Computed values

Formula & Space group & Method & Remark & Result & expt. \\
\hline
PtIn10S10 & Pbam & HSE06 & - & calculated minimum direct band gap 0.35 eV; calculated E_gap with SO coupling 0.33 eV; calculated smallest same-k valence-to-conduction gap with SOC 0.33 eV & - \\
As2S3 & C2/m & GW (G₀W₀@r2SCAN) & - & calculated minimum direct band gap 1.57 eV; quasiparticle renormalization factor Z at the VBM 0.75; quasiparticle weight at the conduction band minimum 0.77; calculated E_gap with SO coupling 1.42 eV; calculated smallest same-k valence-to-conduction gap with SOC 1.56 eV & As2S3 (amorphous): optical gap = 2.32 eV (Tauc plot); As2S3 (phase not stated): smallest direct gap = 2.9 eV (single crystal, 10 K, strong direct-transition edge, optical absorption) \\
CoFeBr6 & C2/m & HSE06 & - & calculated minimum direct band gap 0.38 eV & - \\
Lu4Zr3O10SCl2 & Pm & HSE06 & - & calculated minimum direct band gap 4.57 eV & - \\
T12-Si & - & r2SCANh & - & calculated minimum direct band gap 2.32 eV; density ρ 2.25 g/cm^3 & Si (phase not stated): smallest direct gap = 3.4 eV (4.2 K, at Γ point), density = 2.33 g/cm³ (p+ diffused layer) \\
BaSrNF & R3m & GW (G₀W₀@r2SCAN) & - & calculated minimum direct band gap 3.13 eV; quasiparticle renormalization factor Z at the VBM 0.72; quasiparticle weight at the conduction band minimum 0.81; calculated E_gap with SO coupling 2.93 eV; calculated smallest same-k valence-to-conduction gap with SOC 3.12 eV & - \\
Sr2ScInS5 & Cmc21 & HSE06 & - & calculated minimum direct band gap 2.97 eV; calculated E_gap with SO coupling 2.82 eV & - \\
C13H13AgN6O4 & P-1 & r2SCAN+rVV10 & - & calculated minimum direct band gap 2.91 eV & - \\
SrMg2Ga2N4 & Cm & GW (G₀W₀@r2SCAN) & - & calculated minimum direct band gap 3.33 eV; quasiparticle renormalization factor Z at the VBM 0.77; quasiparticle weight at the conduction band minimum 0.81; calculated E_gap with SO coupling 3.33 eV; calculated smallest same-k valence-to-conduction gap with SOC 3.33 eV & - \\
MgCrV(PO4)2F2 & P-1 & HSE06 & - & calculated minimum direct band gap 3.28 eV & - \\
Ga(NO2)(NO3)4 & C2 & HSE06 & - & calculated minimum direct band gap 3.69 eV; calculated E_gap with SO coupling 3.68 eV & - \\
Cs10Te4Se & I4/m & HSE06 & - & calculated minimum direct band gap 2.70 eV; calculated E_gap with SO coupling 2.47 eV; calculated smallest same-k valence-to-conduction gap with SOC 2.57 eV & - \\
K2Na2Gd4Nb2O13 & C2/c & HSE06 & - & calculated minimum direct band gap 5.49 eV & - \\
Zn3(OH)2F4 & Pnnm & HSE06 & - & calculated minimum direct band gap 5.46 eV; calculated E_gap with SO coupling 5.41 eV & - \\
KFeRhSe3 & P-1 & r2SCAN & - & calculated minimum direct band gap 0.59 eV & - \\
NiBrCl & Pmn21 & HSE06 & - & calculated minimum direct band gap 3.60 eV & - \\
La2Cu2O2TeSe & P4mm & HSE06 & - & calculated minimum direct band gap 2.34 eV; calculated E_gap with SO coupling 2.16 eV; calculated smallest same-k valence-to-conduction gap with SOC 2.16 eV & - \\
MnSiO3 & I41/a & HSE06 & - & calculated minimum direct band gap 4.18 eV & - \\
SrV2O(PO4)2 & Pnma & r2SCAN+U & - & calculated minimum direct band gap 0.92 eV & - \\
ZnSc2O4 & Fd-3m & HSE06 & - & calculated minimum direct band gap 4.89 eV; density ρ 4.37 g/cm^3 & - \\
CsK5At6 & C2/m & r2SCAN+rVV10 & - & calculated minimum direct band gap 3.53 eV; calculated E_gap with SO coupling 2.70 eV; calculated smallest same-k valence-to-conduction gap with SOC 2.70 eV & - \\
Sr3Sc2TeO9 & P-3m1 & GW (G₀W₀@r2SCAN) & - & calculated minimum direct band gap 5.89 eV; quasiparticle renormalization factor Z at the VBM 0.77; quasiparticle weight at the conduction band minimum 0.82; calculated E_gap with SO coupling 5.84 eV; calculated smallest same-k valence-to-conduction gap with SOC 5.89 eV & - \\
ErCrTeO6 & P-31c & r2SCAN+U & 4f levels left out & calculated minimum direct band gap 3.36 eV; calculated E_gap with SO coupling 3.18 eV & - \\
rock-salt AgCl & Fm-3m & BEEF-vdW & - & calculated minimum direct band gap 2.95 eV & smallest direct gap = 5.15 eV (single crystal, direct transition at zone centre) \\
InSnAsSe & R3m & HSE06+D3 & - & calculated minimum direct band gap 0.67 eV; density ρ 5.49 g/cm^3; formation energy with respect to competing phases 111 meV atom⁻¹ & - \\
CuMgScS3 & P21/m & HSE06 & - & calculated minimum direct band gap 1.49 eV; calculated E_gap with SO coupling 1.47 eV & - \\
Hg2MoO4 & P2/c & HSE06 & - & calculated minimum direct band gap 3.48 eV; calculated E_gap with SO coupling 3.01 eV & - \\
BaSrBr4 & P21/m & HSE06 & - & calculated minimum direct band gap 5.57 eV & - \\
BaBe(PO4)F & Cc & HSE06 & - & calculated minimum direct band gap 8.34 eV; calculated E_gap with SO coupling 8.11 eV & - \\
Ca3PuO6 & R-3 & HSE06 & - & calculated minimum direct band gap 2.85 eV & - \\
K3AgPu2S6 & C2/m & HSE06 & - & calculated minimum direct band gap 1.36 eV & - \\
Cd4SeS3 & R3m & GW (G₀W₀@r2SCAN) & - & calculated minimum direct band gap 1.98 eV; quasiparticle renormalization factor Z at the VBM 0.77; quasiparticle weight at the conduction band minimum 0.81; calculated E_gap with SO coupling 1.88 eV; calculated smallest same-k valence-to-conduction gap with SOC 1.88 eV & - \\